{"compound": "In5AlAs4Sb2", "space_group": "Pmm2", "method": "TM", "V/N [Å^3/atom]": 29.1}